Simulation summary

WTi in Cmmm was studied in LDA, where its unit-cell volume equals 60.90 Å³, its number of atoms in the cell equals 4 and its volume per atom equals 15.22 Å³.
ThCr2Si2-type Co2SmP2 was studied in r2SCAN, where its unit cell volume equals 142.6 Å³, its number of formula units Z equals 2 and its volume per atom equals 14.26 Å³.
MoSeTe in P-3m1 was studied in PBE+D3(BJ), where its unit cell volume equals 131.3 Å³ and its number of atoms in the cell equals 6.
Within PBEsol, Sn2GeSi11C2 in Cm is found to have a unit cell volume of 599.3 Å³, a number of atoms in the cell of 32 and a volume per atom of 18.73 Å³.
Within r2SCAN, TlLa2O2 in I4/mmm is found to have a unit cell volume (10 atoms) of 236.6 Å³.
Within PBE+U, Co2Ag2O3 in P21/c is found to have a cell volume V (14 atoms) of 189.1 Å³.
OsRhPtNi in Pmmm was studied in SevenNet-0 (machine-learned potential), where its unit cell volume (4 atoms) equals 55.50 Å³.
AuPdV3 in Fmm2 was studied in PBEsol (remark: doubtful: it relaxed to a cell whose proportions differ from the given one's by over 8%), where its unit-cell volume (20 atoms) equals 280.8 Å³.